Calculated properties

| Formula | Symmetry | Method | Remark | Highest polar LO phonon frequency [1/cm] |
|---|---|---|---|---|
| orthorhombic Zn2(TeO3)F2 | Pnma, #62 | DFT-r2SCAN | - | 781 |
| hexagonal AgCuSc2O4 | P-6m2, #187 | DFT-r2SCAN | - | 746 |
| monoclinic RbHf2Br9 | P2/c, #13 | r²SCAN and r²SCAN+rVV10 | - | 251 |
| BaS3 | P-421m | r²SCAN and r²SCAN+rVV10 | - | 473 |
| orthorhombic Bi2TiO5 | Pnma, #62 | DFT-r2SCAN | has imaginary modes | 844 |
| monoclinic BiGa2Al(BO3)4 | C2, #5 | DFT-r2SCAN | - | 1441 |